First-principles data

According to r2SCAN+rVV10, Co<sub>2</sub>FeGa(110) grown on MoO<sub>3</sub>(100) (remark: this method failed a lab check: work of separation) has a work of separation of 1.22 J/m².
At the r2SCAN + SOC level, electrons in 21R-SiC (R3m) shows a highest power factor over relaxation time (300 K) of 11 ×10¹⁰ W/(m K² s), a highest power factor over relaxation time (600 K) of 23 ×10¹⁰ W/(m K² s) and a highest power factor over relaxation time (900 K) of 40 ×10¹⁰ W/(m K² s).
At the DFT (r2SCAN) level, ScZn<sub>2</sub>F<sub>7</sub> (P-1) (nonmagnetic calculation) shows a calculated band gap of 5.60 eV.
According to r2SCAN shifted to the HSE06 gap + SOC, LaAtBr2 (P21/m) has a refractive index at long wavelengths of 2.22, an electronic permittivity of 4.94, a refractive index at 589 nm of 2.34, a birefringence at long wavelengths of 0.112, a birefringence at 589 nm of 0.154 and a Abbe number of 12.
At the HLE16 level, a thin film exposing the (001) face of BiCuO<sub>3</sub> (≈13-Å-thick layer with the outermost Bi substituted by Sb, indices in the ordered crystal's lattice basis) shows an ionization potential of 7.66 eV.
At the DFT (r2SCAN) level, Al<sub>5</sub>Mo (R-3c) shows a resistivity from phonons at 300 K (in the basal plane) of 20.56 μΩ cm, a resistivity from phonons at 300 K (along c) of 20.37 μΩ cm, an electron-phonon coupling constant λ of 0.307 and an electrons' mean free path at 300 K of 11.56 nm.
At the DFT (r2SCAN) level, Ta3B (P4/mbm) shows a density of 15.58 g/cm³, an energy above competing phases of 101 meV/atom, a cohesive energy of 7.88 eV/atom and a states at Fermi level of 0.66 per eV per atom.
According to r2SCANh, yttrium titanium tantalate (YTiTaO<sub>6</sub>) (P3) has a formation energy of -3.48 eV/atom.
According to r2SCAN+rVV10, Cs2KCl3 (P-3m1) has a formation energy of -2.29 eV/atom.
At the r2SCAN+U level, HfFeBa<sub>2</sub>O<sub>6</sub> (Fm-3m) shows a sizes of spin moments (with spin-orbit coupling, Fe) of 3.67 μB.
According to PET-OMAD-S (machine-learned potential), Ca<sub>3</sub>Se<sub>2</sub>Te (P-3m1) (under 2 GPa pressure) has a lowest optical phonon at the zone centre (negative if imaginary) of 89.37 cm⁻¹, a mean lattice thermal conductivity at 300 K of 7.948 W/(m K), a lattice thermal conductivity across the c axis at 300 K of 7.975 W/(m K), a lattice thermal conductivity along the c axis at 300 K of 7.892 W/(m K) and a mean lattice thermal conductivity at 300 K with a single isotope of each element of 8.317 W/(m K).
At the DFT (r2SCAN) level, HfMn12 (C2) shows a largest spin moment within a sphere of 3.68 μB, a mean spin splitting in the top 1 eV of filled states of 0.059 eV, a mean spin splitting in the bottom 1 eV of empty states of 0.034 eV and a largest spin polarisation of a current of 9 %.
At the r2SCAN+rVV10 level, a film of W(110) on HfO<sub>2</sub>(−111) (baddeleyite structure) (remark: this method failed a lab check: a work of adhesion's change between two substrates) shows a work of separation of 1.93 J/m², a work of adhesion (at most twice the metal's surface energy) of 1.93 J/m² and a contact angle of 120 degrees.
According to DFT (r2SCAN), diopside (calcium magnesium metasilicate) has a lattice thermal conductivity along a at 300 K by the Boltzmann equation in r2SCAN of 6.80 W/(m K), a lattice thermal conductivity along b at 300 K by the Boltzmann equation in r2SCAN of 6.01 W/(m K), a lattice thermal conductivity along c at 300 K by the Boltzmann equation in r2SCAN of 10.44 W/(m K), a free path beyond which half of the heat is carried at 300 K by the Boltzmann equation in r2SCAN of 23.2 nm, a mean lattice thermal conductivity with one isotope of each element at 300 K by the Boltzmann equation in r2SCAN of 7.90 W/(m K) and a share of the heat-carrying phonons' scattering that is by four-phonon collisions at 300 K by the Boltzmann equation in r2SCAN of 6.9 %. Measurements on CaMgSi2O6 (C2/c) find a thermal conductivity of 5.02 W/(m K) (diopside, polycrystal, 298 K) and a thermal conductivity of 4.933 W/(m K) (diopside).
According to DFT (r2SCAN), alpha-nickel monosulfide (-0.75% isotropic strain within the (0001) plane) has a density of states within about 0.2 eV of the Fermi level of 0.638 states/eV per atom, an energy relative to the unstrained cell of 1.159 meV/atom and a mean in-plane stress, positive in tension of -1.785 GPa.
At the DFT (r2SCAN) level, Sn<sub>4</sub>Pd<sub>3</sub>MgSr<sub>2</sub> (P-4m2) shows a states at the Fermi level of 0.46 per eV per atom.
At the DFT (r2SCAN) level, SnIn<sub>2</sub>PdSr (I4mm) shows a calculated band gap with spin-orbit coupling of 0.00 eV.
At the rVV10 level, ordered Hf<sub>0.25</sub>Ti<sub>0.25</sub>Zr<sub>0.5</sub>S<sub>1.5</sub>Se<sub>0.5</sub> (Cm) shows a volume of 23.0 Å³/atom.
According to DFT (r2SCAN), AgBS2 (R3c) has a powder d of 15.4 pm/V, a largest d with pump and harmonic polarised alike of 23.2 pm/V and a Miller ratio of 0.224 pm/V.
At the DFT (r2SCAN) level, Ba2Al6BiSb (Amm2) shows a density of 4.809 g/cm³, a mean distance to the nearest neighbour of 2.881 Å, a lattice constant a of 6.582 Å, a lattice constant b of 6.606 Å, a lattice constant c of 12.19 Å and a mean distance from the Al site to its first shell of neighbours of 2.967 Å.
At the r2SCAN + SOC level, NiAgSbS<sub>3</sub> (P2<sub>1</sub>2<sub>1</sub>2<sub>1</sub>) shows a valence spin splitting of 15 meV and a conduction spin splitting of 4 meV.
According to DFT (r2SCAN), beryllium metaphosphate (BeP<sub>2</sub>O<sub>6</sub>) (C222<sub>1</sub>) has a nearest neighbours (P–O) of 1.47 Å and a nearest neighbours (Be–O) of 1.59 Å.
At the DFT (r2SCAN) level, Zn<sub>3</sub>Au<sub>2</sub>Ba<sub>2</sub> (C2/m) shows an elastic constant (C11) of 68.6 GPa, an elastic constant (C12) of 43.9 GPa, an elastic constant (C13) of 32.9 GPa, an elastic constant (C22) of 76.3 GPa, an elastic constant (C23) of 46.4 GPa and an elastic constant (C33) of 67.0 GPa.
According to r2SCAN+rVV10, Fr2AgCl7 (I4/mmm) has a field gradient Vzz (Fr) of -0.195 ×10²¹ V/m², a field gradient Vzz (Ag) of -5.79 ×10²¹ V/m² and a field gradient's asymmetry (Ag) of 0.00.
At the DFT (r2SCAN) level, CoMnCrSi (F-43m) shows a volume of 11.7 Å³/atom.
According to DFT (r2SCAN), Cs3HS2O8 (C2/m) has an elastic constant (C44) of 12.2 GPa, an elastic constant (C55) of 12.6 GPa, an elastic constant (C66) of 12.2 GPa, an elastic constant (C15) of 9.4 GPa, an elastic constant (C25) of -3.8 GPa and an elastic constant (C35) of -1.0 GPa.
At the DFT (r2SCAN) level, Y4SeS3 (Pm-3m) shows a permittivity at 633 nm (ε1) of -7.1 and a permittivity at 633 nm (ε2) of 1.7.
At the r2SCAN+rVV10 shifted to the HSE06 gap level, C<sub>6</sub>H<sub>14</sub>F<sub>4</sub>HfN<sub>2</sub>O<sub>2</sub> (C2/c) shows an onset of direct absorption at 1 per μm of 6.17 eV, a calculated onset above band gap of 0.00 eV, an onset of direct absorption at 10 per μm of 6.19 eV, a direct absorption at 589 nm of 0.00 per μm and an efficiency of an ideal solar cell 0.5 μm thick by direct absorption of 0.0 %.
At the DFT (r2SCAN) level, ordered Rb<sub>0.5</sub>K<sub>0.5</sub>Fe<sub>2</sub>S<sub>3</sub> (Amm2) shows an electron mass (along a) of 11 m_e, an electron mass (along b) of 17 m_e and an electron mass (along c) of 18 m_e.
At the hybrid DFT (HSE06) level, NbV3Mo2Si2 (Pmm2) (+1.5% uniaxial strain along [010]) shows a volume of 14.0 Å³/atom.
At the r2SCAN+rVV10 level, amorphous 54Ta<sub>2</sub>O<sub>5</sub>-46Nb<sub>2</sub>O<sub>5</sub> (mol%) (remark: a learned potential made the glass; the cells have voids; this method failed its lab check; its conductivities tend to be low) shows a Allen-Feldman thermal conductivity (100 K) of 0.336 W/(m K), a Allen-Feldman thermal conductivity (150 K) of 0.452 W/(m K), a Allen-Feldman thermal conductivity (200 K) of 0.535 W/(m K), a Allen-Feldman thermal conductivity (250 K) of 0.595 W/(m K), a Allen-Feldman thermal conductivity (400 K) of 0.699 W/(m K) and a Allen-Feldman thermal conductivity (500 K) of 0.734 W/(m K).
According to r2SCAN + SOC, holes in Ba2ZnAs2 (Ibam) (remark: The undoped crystal's own electrons and holes change the coefficient by 10 μV/K or more up to 10¹⁹ per cm³ at 900 K, and the second set's often at heavier doping and lower temperature too. Those values hang on the gap, and on giving electrons and holes the same relaxation time. r2SCAN usually makes a gap too narrow. HSE06 gives these bands a gap of 1.11 eV) has a Seebeck coefficient at 300 K (doping 1e+18 per cm³) of 622 μV/K, a Seebeck coefficient at 300 K (doping 1e+19 per cm³) of 425 μV/K, a Seebeck coefficient at 300 K (doping 1e+20 per cm³) of 238 μV/K and a Seebeck coefficient at 300 K (doping 1e+21 per cm³) of 71 μV/K.